Calculated properties

MnBO₃ [C2/c]
functional: Meep, on r2SCAN+U with the gap of HSE06
extinction ratio of the wire grid at 365 nm: 9.1 dB
TM transmittance of the wire-grid polarizer at 365 nm: 77 %

Mo₂AlGe₃ [C2], gap: HSE06, wavelength: 365, period: 100, width: 30, height: 150
functional: Meep, on r2SCAN
remark: a lower bound
extinction ratio of the wire grid at 365 nm: 67.6 dB

Ti₃Nb₂C₄ [C2/m]
functional: Meep, on r2SCAN
extinction ratio of the wire grid at 365 nm: 32.3 dB
TM transmittance of the wire-grid polarizer at 365 nm: 65 %

NaGdTiO₄ [Pbcm]
functional: Meep, on r2SCAN+U with the gap of HSE06
extinction ratio of the wire grid at 365 nm: 0.0 dB
TM transmittance of the wire-grid polarizer at 365 nm: 96 %